DFT results

Formula & Symmetry & System & Theory & Calculated electronic band gap [eV] & experiment \\
\hline
GaAl$_{2}$P$_{3}$ & P3m1, No. 156 & [0001] axis strained uniaxially by +3% & GW (G0W0 from PBE) & 2.05 & - \\
ordered BeTe$_{0.6}$Se$_{0.4}$ & I$\bar{4}$m2, No. 119 & - & GW (G0W0 from r2SCAN) & 3.29 & - \\
ordered HgS$_{0.5}$Se$_{0.5}$ & R3m, No. 160 & - & LDA & 0.00 & - \\
Sr$_{4}$Hf$_{4}$O$_{11}$ & Amm2, No. 38 & - & HSE06 & 1.54 & - \\
Rb$_{2}$AgMnS$_{4}$ & Fddd, No. 70 & - & r2SCAN+rVV10 & 0.33 & - \\
Rh6ZnAl5 & Cmmm & - & r2SCAN & 0.00 & - \\
Cu$_{2}$PdO$_{4}$ & Imma, No. 74 & - & r2SCAN+U & 0.09 & - \\
Rb$_{3}$La$_{2}$BiSe$_{6}$ & C2/m, No. 12 & - & HSE06 & 3.28 & - \\
Ca₂Mg₂PuN₄ & C2/m & - & r2SCAN & 0.58 & - \\
WIrTiAl & F$\bar{4}$3m, No. 216 & with the lattice vectors of NbIrTiAl & r2SCAN & 0.00 & - \\
Ca$_{2}$Ir$_{4}$ZnSi$_{3}$ & P$\bar{4}$m2, No. 115 & - & HSE06 & 0.00 & - \\
ZrGe & Fm$\bar{3}$m, No. 225 & - & r2SCAN & 0.00 & ZrGe (Pnma): band gap 0 eV (metallic, no gap) \\
YPd$_{3}$Ga$_{4}$ & P4/mmm, No. 123 & - & r2SCAN & 0.00 & - \\
C$_{11}$H$_{12}$F$_{3}$NO$_{2}$ & P2$_{1}$, No. 4 & - & r2SCAN+rVV10 & 4.33 & - \\
Cu$_{2}$ZnSiTeSe$_{3}$ & Cm, No. 8 & - & HSE06 & 1.35 & - \\
NaRuPb$_{2}$O$_{6}$ & R3, No. 146 & - & r2SCAN & 0.00 & - \\
RbTlIn$_{2}$Cl$_{4}$ & P2/m, No. 10 & - & LDA & 1.83 & - \\
AlBN2 & Pc & +0.5% uniaxial strain along [001] & HSE06 & 3.91 & - \\
Sc$_{2}$GeSe$_{4}$ & Fd$\bar{3}$m, No. 227 & - & GAM & 0.88 & - \\
cotunnite-type SrH$_{2}$ & - & - & SCAN & 3.57 & - \\
MoIr$_{5}$ & P$\bar{6}$2m, No. 189 & - & r2SCAN & 0.00 & - \\
1T-HfS$_{2}$ & P$\bar{3}$m1, No. 164 & - & HSE06 & 1.71 & band gap 1.96 eV (n-type) \\
Ba$_{3}$SnTi$_{2}$O$_{9}$ & P$\bar{3}$m1, No. 164 & - & PBEsol+U & 2.75 & - \\
CaY2Ge4O12 & Cmme & - & HSE06 & 5.23 & - \\